1. monoclinic NbTaAs4 [Cm]: GAM cell volume V 215.2 Å³, number of formula units Z 2
2. tetragonal Cu2BaO2 [I41/amd]: LDA+U volume of the conventional unit cell 311.2 Å³, number of formula units Z 4, volume per atom 15.56 Å³
3. hexagonal Pb3CoLa5 [P63/mcm]: DFT-r2SCAN unit cell volume 579.4 Å³, number of atoms in the cell 18, volume per atom 32.19 Å³
4. BaSrNBr [R3m]: DFT-PBEsol unit cell volume (hexagonal axes) 314.2 Å³, number of atoms in the cell 12, volume per atom 26.18 Å³
5. Be7B2C3 [R3m]: r2SCANh volume of the unit cell (hexagonal axes) 241.6 Å³, number of atoms in the cell 36
6. tetragonal Rh2MnZr [P4/mmm]: DFT-r2SCAN unit cell volume (4 atoms) 63.06 Å³, volume per atom 15.77 Å³
7. BaSr2O3 [P-3m1]: DFT-r2SCAN volume of the unit cell 110.9 Å³, number of formula units Z 1
8. BaSrAg2SbAs [C2/m]: DFT-r2SCAN cell volume V 677.5 Å³, number of atoms in the cell 24, volume per atom 28.23 Å³
9. Hf3Se4Te2 [P3m1]: DFT (LDA) cell volume 225.7 Å³, number of atoms in the cell 9
10. monoclinic Ti6Rb2O13 [C2/m]: DFT-r2SCAN cell volume V 546.4 Å³, number of atoms in the cell 42, volume per atom 13.01 Å³
11. rhombohedral SrBaSbI [R3m]: DFT (LDA) unit cell volume (hexagonal axes) 472.8 Å³, number of atoms in the cell 12
12. trigonal MgCdSSe [P3m1]: revTPSS unit cell volume 104.3 Å³, number of formula units Z 1, volume per atom 26.07 Å³
13. orthorhombic HfPdCo5Ge4 [Amm2]: DFT-r2SCAN unit cell volume (Z = 2) 289.8 Å³, volume per atom 13.17 Å³
14. NaLiBa2Pd2H6 [P-3m1]: PBE+SOC unit cell volume 187.2 Å³, number of formula units Z 1
15. tetragonal Pb3Au4La [P4/mmm]: PET-OMAD-S (machine-learned potential) cell volume (8 atoms) 200.7 Å³, volume per atom 25.09 Å³
16. orthorhombic TiOBr [Pmmn]: PBE+D3(BJ) unit cell volume 106.1 Å³, number of atoms in the cell 6
17. CdSiN2 [Pna21]: r2SCAN+D4 volume of the conventional unit cell (Z = 4) 187.8 Å³
18. triclinic Bi8B27O36F9 [P1]: r2SCAN+rVV10 unit-cell volume 1069 Å³, number of formula units Z 1
19. double perovskite CoCa2TeO6: DFT-r2SCAN (remark: doubtful: the cell isn't fully relaxed) conventional cell volume (20 atoms) 234.8 Å³
20. tetragonal ZnCuScMg [P42/mmc]: PET-MAD-S 1.6 (machine-learned potential) cell volume (8 atoms) 136.8 Å³
21. orthorhombic ordered AlP0.2As0.8 [Imm2]: GFN1-xTB (tight binding) unit-cell volume 431.5 Å³, number of atoms in the cell 20
22. orthorhombic LaTiO3 [Pnma]: DFT-r2SCAN unit cell volume 250.0 Å³, number of formula units Z 4
23. monoclinic MoNb2O6 [P21/c]: DFT-r2SCAN unit cell volume (Z = 4) 419.8 Å³
24. Ag2Se [Pn-3m]: WC unit cell volume 176.2 Å³, number of atoms in the cell 6
25. tetragonal TlHI2 [I4/mcm]: TPSS cell volume V (16 atoms) 554.6 Å³
26. Al4GaP5 [I-4]: DFT-PBEsol cell volume 408.1 Å³, number of formula units Z 2
27. tetragonal InY2CaO [P4/mmm]: DFT (LDA) volume of the conventional unit cell 102.6 Å³, number of formula units Z 1, volume per atom 20.52 Å³
28. cubic RaTe [Fm-3m]: r2SCAN+rVV10 unit cell volume 375.6 Å³, number of atoms in the cell 8
29. orthorhombic AlMg3Co6Si2 [Immm]: DFT-HSE06 volume of the conventional unit cell 271.9 Å³, number of formula units Z 2
30. Ag2FBr [P4/nmm]: PET-MAD-S 1.6 (machine-learned potential) unit cell volume 159.6 Å³, number of formula units Z 2
31. Pd2AuIn [P4/mmm]: DFT-HSE06 volume of the conventional unit cell (4 atoms) 66.56 Å³
32. triclinic HfNa2F6 [P-1]: DFT-r2SCAN volume of the conventional unit cell (18 atoms) 238.0 Å³